Crystal & Symmetry & Theory & Result \\
\hline
orthorhombic ScZrZn3 & Cmcm, No. 63 & GGA-PBEsol & unit cell volume 346.6 Å³; number of formula units Z 4 \\
monoclinic Ga2Al3P5 & C2, No. 5 & r²SCAN & conventional cell volume 408.9 Å³; number of formula units Z 2; volume per atom 20.45 Å³ \\